At the r²SCAN+rVV10 level, BiIn2S4 (Imma) shows a shortest In–S distance of 2.56 Å and a shortest Bi–S distance of 2.82 Å.
At the r²SCAN+rVV10 level, PdPtBi6 (C2/m) shows a shortest Pd–Bi distance of 2.76 Å and a shortest Pt–Bi distance of 2.77 Å.
According to r²SCAN+U, Rb2Mn(HPO4)(H2PO4)F2 (P2_1, no. 4) has a shortest H–O distance of 1.00 Å, a shortest P–O distance of 1.51 Å, a shortest Mn–F distance of 1.85 Å and a shortest Rb–F distance of 2.82 Å.
According to r²SCAN+rVV10, Y5Sb4Se (I4/mmm, no. 139) has a shortest Y–Se distance of 2.97 Å and a shortest Y–Sb distance of 3.00 Å.